[r²SCAN] RbPu₂O₇ in Imma: electron band mass = 3.10 m_0
[r²SCAN+SOC] C30H24CdN4O8 in P-1: SOC-corrected r2SCAN band gap = 2.62 eV
[a fit to the RPA's screening (on r²SCAN's bands)] RbLaNb2O7 in Imma: inverse screening length μ = 1.36 Å⁻¹
[r²SCAN] Tl₂PbNpI₈ in P2/m, 237Np Mössbauer resonance: isomeric shift of Np referred to NpAl₂ = 3 mm/s